First-principles data

Formula  Symmetry  Theory  Result
ZrRh4Zn2Si  No. 123  r²SCAN  unit cell volume (Z = 1) 112.2 Å³; volume per atom 14.03 Å³
CoIn2Si2  C2/m  MACE-MPA-0 (machine-learned potential)  cell volume V (Z = 4) 347.8 Å³